Calculated properties

With MACE-MPA-0 (machine-learned potential), we obtain for Mg3Zn2S5 (space group R-3m) a unit cell volume (hexagonal axes) of 517.0 Å³ and a number of formula units Z of 3. Calculations on CaMgIn$_{2}$ (space group Fm-3m) with DFT (r2SCAN) yield a conventional cell volume (Z = 4) of 402.7 Å³ and a volume per atom of 25.17 Å³. Calculations on CrNi$_{8}$ (space group I4/mmm) with DFT (PBEsol) yield a unit cell volume of 186.7 Å³, a number of formula units Z of 2 and a volume per atom of 10.37 Å³. With HISS, we obtain for Sn3InN (space group Pm-3m) a cell volume V of 108.9 Å³ and a number of atoms in the cell of 5.